[HSEsol] monoclinic NaNiO2: net spin moment = 0.25 Bohr magnetons per atom
[r²SCAN+rVV10] rhombohedral Sn2P2S6 in R-3, #148: net spin moment = 0.00 Bohr magnetons per atom
[r2SCAN] trigonal CaEu3Nb2O9 in P-3m1, #164: net spin moment = 1.40 Bohr magnetons per atom
[r²SCANh] cubic In7Ga24SbP32 in P-43m, #215: net spin moment = 0.00 Bohr magnetons per atom
[r²SCAN+rVV10] monoclinic C4H8CuF2N2O2 in P2_1/c, #14: net spin moment = 0.00 Bohr magnetons per atom
[r2SCAN] rhombohedral MgW6O12 in R-3, #148: net spin moment = 0.00 Bohr magnetons per atom
[r²SCAN+rVV10] orthorhombic CeSb2 in Cmce, #64: net spin moment = 0.29 Bohr magnetons per atom
[PBEsol] rhombohedral K3Mn2O8 in R-3m, #166 (remark: the magnetic order is undecided): net spin moment = 0.08 Bohr magnetons per atom
[r2SCAN] Cu8Ag in I4/mmm: net spin moment = 0.00 Bohr magnetons per atom
[r2SCAN] NbRu in P4/mmm: net spin moment = 0.21 Bohr magnetons per atom
[BEEF-vdW] cubic VMnRuZn in F-43m, #216 (remark: doubtful): net spin moment = 0.49 Bohr magnetons per atom
[r²SCAN+rVV10] monoclinic CrSbS4 in C2/m, #12: net spin moment = 0.00 Bohr magnetons per atom
[r2SCAN] orthorhombic TlBaAlTa2Si2O12 in P2_12_12_1, #19: net spin moment = 0.00 Bohr magnetons per atom
[r2SCAN] orthorhombic HoCd3Pb in Cmmm, #65 (remark: 4f moments left out): net spin moment = 0.00 Bohr magnetons per atom
[r2SCAN] cubic NiCo4S8 in F-43m, #216: net spin moment = 0.00 Bohr magnetons per atom
[r²SCAN+U] tetragonal CoGaAlO4 in P4_122, #91: net spin moment = 0.00 Bohr magnetons per atom
[r²SCAN+rVV10] Ba5Ru2O9I2 in R-3m: net spin moment = 0.00 Bohr magnetons per atom
[r2SCAN] hexagonal TaN in P-62m, #189: net spin moment = 0.00 Bohr magnetons per atom
[r²SCAN+U] monoclinic Ru2O5 in C2/c, #15: net spin moment = 0.00 Bohr magnetons per atom
[r2SCAN] Hf4MnGa3 in Pmm2: net spin moment = 0.00 Bohr magnetons per atom
[r2SCAN] tetragonal NiRh4ZnGa2 in P4/mmm, #123: net spin moment = 0.28 Bohr magnetons per atom
[r²SCAN+rVV10] Cs2CeAsS3Cl2 in Pnma: net spin moment = 0.11 Bohr magnetons per atom
[r²SCAN+U] BeNiO2 in P3m1: net spin moment = 0.00 Bohr magnetons per atom
[r²SCAN+rVV10] triclinic C30H26CuN4O4 in P-1, #2: net spin moment = 0.02 Bohr magnetons per atom